{"compound": "monoclinic SbO₂F", "space_group": "Cc", "system": "fluorine self-interstitial (Fᵢ), in equilibrium with the phases into which the crystal would decompose", "method": "r2SCAN with HSE06 band edges", "remark": "further charges may be stable", "formation energy (E_F = E_g/2) [eV]": 2.75}
{"compound": "amorphous 74.2SnO₂·25.8In₂O₃", "method": "r2SCAN+rVV10", "remark": "a learned potential made the glass", "glass-limit thermal conductivity at 300 K from Cahill's formula [W/m-K]": 0.93, "Cahill-Pohl lower limit to the thermal conductivity at high T [W/m-K]": 1.0, "longitudinal speed of sound [km/s]": 5.10, "shear wave velocity [km/s]": 2.61}
{"compound": "NaC10NF14", "space_group": "P-1", "method": "r2SCAN+rVV10", "computed electronic band gap [eV]": 3.95}
{"compound": "orthorhombic Ac₂MnFeO₆", "space_group": "Cmmm", "method": "r2SCAN+U", "splitting between the top valence band and the next same-spin band [eV]": 0.94}